Computed values

compound; space group; theory; result
Ta5Pd2; I4/mmm; GGA-PBEsol; "unit cell volume (Z = 2) 234.5 Å³; volume per atom 16.75 Å³"
Zr4Al3; P6/mmm; GGA-PBEsol; "volume of the unit cell 135.2 Å³; number of atoms in the cell 7; volume per atom 19.31 Å³"
Cs2TaNbO6; Pmm2; GGA-PBE; "unit cell volume 185.4 Å³; number of formula units Z 1"
Al4As3; R-3m; PET-OMat-S (machine-learned potential); unit-cell volume (hexagonal axes, 21 atoms) 403.0 Å³
TiNb2Au2; I4mm; r2SCAN meta-GGA; "cell volume 174.3 Å³; number of atoms in the cell 10; volume per atom 17.43 Å³"
hexagonal NiTe; -; PET-OMat-S (machine-learned potential); "conventional cell volume 73.65 Å³; number of formula units Z 2"
W2Ti3C5; P-6m2; DFT-LDA; "cell volume V (Z = 1) 102.4 Å³; volume per atom 10.24 Å³"
MgY2HfO6; R-3; PET-OMAD-S (machine-learned potential); cell volume (hexagonal axes, 30 atoms) 372.2 Å³
YScAl2Ga2N6; Pmm2; GGA-PBE; conventional cell volume (12 atoms) 127.3 Å³
LaLuO3; P63/mmc; MACE-MPA-0 (machine-learned potential); "cell volume 162.0 Å³; number of formula units Z 2"
U3Pd2PtIn3; P-6; GGA-PBEsol; conventional cell volume (Z = 1) 188.0 Å³
Sc4HfTi3Ir6; Cm; r2SCAN meta-GGA; unit cell volume (28 atoms) 501.4 Å³
MgGe2As2Se2; R-3m; r2SCAN+rVV10; "conventional cell volume (hexagonal axes) 501.3 Å³; number of formula units Z 3; volume per atom 23.87 Å³"
La6As2SbBi3; C2/m; HISS; "volume of the unit cell (Z = 2) 812.9 Å³; volume per atom 33.87 Å³"
La2InCuSi2; P-6m2; GGA-PBEsol; "unit cell volume 136.4 Å³; number of formula units Z 1"
Ti2HfCN2; C2/c; PET-MAD-S 1.6 (machine-learned potential); "unit cell volume 253.4 Å³; number of formula units Z 4"
Ta4Mo2Re2O23; R32; r2SCAN+rVV10; "cell volume (hexagonal axes) 1303 Å³; number of formula units Z 3; volume per atom 14.01 Å³"
HfNb11; Cmmm; r2SCAN meta-GGA; "cell volume 440.2 Å³; number of atoms in the cell 24; volume per atom 18.34 Å³"
PbO; P4/nmm; r2SCAN+rVV10; "conventional cell volume 79.32 Å³; number of formula units Z 2"
t-ZrO2; -; CHGNet 0.3.0+D3(BJ) (machine-learned potential); "unit-cell volume 68.63 Å³; number of atoms in the cell 6"
LuAu2; I4/mmm; PET-OMATPES (a learned potential that was trained on r2SCAN), at its own relaxed structure and not DFT's; "unit cell volume 118.1 Å³; number of atoms in the cell 6; volume per atom 19.68 Å³"
Cd3SnSe4; I-42m; r2SCAN+D3(BJ); "unit cell volume (16 atoms) 490.2 Å³; volume per atom 30.64 Å³"
Cd3HgS2Se2; P3m1; Stillinger-Weber (force field); cell volume V (8 atoms) 210.7 Å³
BaPdGaSi2; I4mm; rev-vdW-DF2; "unit cell volume 210.2 Å³; number of formula units Z 2; volume per atom 21.02 Å³"
La3YSc4Pt8; I4/mmm; PET-MAD-S 1.6 (machine-learned potential); "cell volume V 652.4 Å³; number of atoms in the cell 32; volume per atom 20.39 Å³"
SrPo; Fm-3m; r2SCAN meta-GGA; "unit-cell volume 322.5 Å³; number of formula units Z 4"
Na2Pd3O4; Immm; r2SCAN meta-GGA; "unit cell volume 219.2 Å³; number of atoms in the cell 18"
CuGeO2; P3m1; GGA-PBE; unit cell volume (Z = 1) 53.81 Å³
YPb2NbO6; P4/mmm; SevenNet-l3i5 (machine-learned potential); "volume of the conventional unit cell (10 atoms) 152.9 Å³; volume per atom 15.29 Å³"
SrAlSiH; P3m1; rev-vdW-DF2; unit cell volume (Z = 1) 75.63 Å³
cubic GaSb; -; PW91; cell volume (Z = 4) 238.6 Å³
PtCuNi; F-43m; GGA-PBE; "unit-cell volume 179.5 Å³; number of formula units Z 4"